Calculated properties

Q: What does PBE give for YFe3Ir2 (P6/mmm, No. 191)?
A: The maximum local magnetic moment is 2.51 μB, the magnetization is 0.00 T, the magnitude of the spin polarisation of the Fermi-level density of states is 0.0 % and the lowest energy among non-FM spin configurations, referenced to FM is -55 meV per magnetic atom.

Task: estimate the r²SCAN+rVV10 result for NdAgSb2 (P4/nmm, No. 129).
Answer: volume per atom 25.4 Å³/atom